Simulation summary

1. Ag2I3 (space group R-3c): PBE unit-cell volume (hexagonal axes, 30 atoms) 987.9 Å³, volume per atom 32.93 Å³
2. orthorhombic PdP$_{2}$O$_{6}$ (space group #53): HSE06 unit-cell volume (18 atoms) 256.2 Å³
3. Sr2CoFeO6 (space group I4/mmm): r²SCAN cell volume 442.4 Å³, number of atoms in the cell 40
4. orthorhombic YbZr$_{2}$F$_{11}$ (ytterbium zirconium fluoride) (space group #72): r²SCAN cell volume (Z = 4) 801.4 Å³
5. CuBO2 (space group I-42d): SevenNet-0+D3(BJ) (machine-learned potential) unit cell volume 131.0 Å³, number of atoms in the cell 16
6. tetragonal Y-Rh-Zn compound YRh$_{2}$Zn (space group #123): r²SCAN volume of the conventional unit cell (4 atoms) 65.08 Å³, volume per atom 16.27 Å³
7. hexagonal CaCuP (calcium copper phosphide) (space group #194): r2SCAN+rVV10 cell volume V (Z = 2) 108.5 Å³, volume per atom 18.09 Å³
8. rhombohedral GaBAs$_{2}$ (space group #160): PBEsol unit cell volume (hexagonal axes) 215.8 Å³, number of atoms in the cell 12
9. tetragonal SrCu$_{2}$GeSb (space group #129): PBEsol unit-cell volume (10 atoms) 197.3 Å³, volume per atom 19.73 Å³
10. orthorhombic Ta-Mo-Ru-Co compound TaMoRuCo (space group #47): PBE cell volume 57.77 Å³, number of formula units Z 1, volume per atom 14.44 Å³
11. orthorhombic TiV$_{2}$O$_{7}$ (titanium vanadium oxide) (space group #61): r2SCAN+U conventional cell volume 1278 Å³, number of formula units Z 8
12. cubic Ca-Cd compound CaCd$_{3}$ (space group #221): PBEsol+D3(BJ) volume of the unit cell (Z = 1) 88.56 Å³, volume per atom 22.14 Å³